DFT results

According to r2SCAN+rVV10, Rb₂Mn₃Se₄ (space group Ibam) has an electron mass (along a) of 2.2 m_e, an electron mass (along b) of 6.5 m_e and an electron mass (along c) of 9.3 m_e.
According to r2SCAN+rVV10, AgBi₂CuSe₄ (space group Pmn2₁) has an electron mass (along a) of 0.37 m_e, an electron mass (along b) of 0.87 m_e and an electron mass (along c) of 2.0 m_e.
According to r2SCAN, KLiPa₂S₅ (space group I4/mcm) has an electron mass (in the ab plane) of 7.1 m_e and an electron mass (along c) of 9.2 m_e.
At the r2SCAN+rVV10 level, Na₂CaPuBr₈ (space group P2/m) shows an electron mass (along [101]) of 3.4 m_e.